First-principles data

According to DFT-LDA, L12 Zn3Mn (Pm-3m) (remark: not the ground state) has a magnetic moment of 2.73 μB/formula unit. According to r²SCAN+rVV10, WHfSe4Cl2 (C2) has a total magnetic moment per formula unit of 0.00 μB. At the DFT (r2SCAN) level, Ra2LaTaO6 (I4/m) shows a total magnetic moment per formula unit of 0.00 μB. According to DFT-LDA, AlMnLa2O6 (C2/m) (remark: other calculations of this phase find no net moment) has a total spin moment of 4.0 μB/formula unit.